crystal & symmetry & case & theory & cubic forces at classical thermal displacements percent of harmonic & four phonon percent of heat carrying phonons scattering & tunnelling percent of conductivity \\
\hline
LiNb3O8 & C2/c, No. 15 & at 300 K & r2SCAN & 14 & 14 & 25 \\
Rb6MgS4 & P63mc & at 300 K & r²SCAN+rVV10 & 25 & 9 & 13 \\
La2AgP2O & C2/m, No. 12 & at 600 K & r2SCAN & 25 & 13 & 15 \\
SrCaTi2N4 & P4mm, No. 99 & at 300 K & r2SCAN & 13 & 18 & 7 \\
M'-DyTaO4 & - & at 600 K & r2SCAN & 20 & 9 & 14 \\
Ba3LaYS6 & R-3c, No. 167 & at 600 K & r²SCAN+rVV10 & 23 & 9 & 26 \\
WMo3Se8 & P-6m2 & at 600 K & r²SCAN+rVV10 & 17 & 4 & 0.00 \\
BaCaMg2Ge2 & P-3m1, No. 164 & at 300 K & r2SCAN & 17 & 17 & 18 \\
MgCdTe2 & I-42d, No. 122 & at 300 K & r²SCAN+rVV10 & 24 & 22 & 2 \\
Fe2CoGe & F-43m, No. 216 & at 300 K & r2SCAN & 16 & 9 & 2 \\
Mg5TeSe4 & P3m1 & at 300 K & r²SCAN+rVV10 & 22 & 18 & 2 \\
Li2ZnSiO4 & Pmn21 & at 300 K & r2SCAN & 16 & 4 & 2 \\
Zn4TeSe3 & P-43m, No. 215 & at 300 K & r²SCAN+rVV10 & 22 & 17 & 2 \\
BiCu3S4 & I-42m & at 300 K & r2SCAN & 27 & 12 & 5 \\
Rb2Si4O9 & P6_3/m, No. 176 & at 600 K & r2SCAN & 19 & 13 & 29 \\
ScCr2VO6 & R3 & at 300 K & r²SCAN+U & 14 & 2 & 2 \\
Ca3AsCl3 & Pm-3m & at 300 K & r²SCAN+rVV10 & 18 & 23 & 5 \\
PdGaF6 & P-1, No. 2 & at 300 K & r2SCAN & 19 & 8 & 4 \\
Sr2CaAs2 & Ibam, No. 72 & at 300 K & r²SCAN+rVV10 & 18 & 14 & 11 \\
Mg2TeSe & Cm, No. 8 & at 300 K & r²SCAN+rVV10 & 22 & 15 & 1 \\
K2SrP4O12 & I-4, No. 82 & at 300 K & r2SCAN & 14 & 13 & 23 \\
cassiterite (SnO2) & - & at 300 K & r2SCAN & 13 & 4 & 0.00 \\
rutile MgF2 & - & at 600 K & r2SCAN & 25 & 16 & 6 \\
CaNbSi2O7 & C2, No. 5 & at 600 K & r2SCAN & 20 & 22 & 30 \\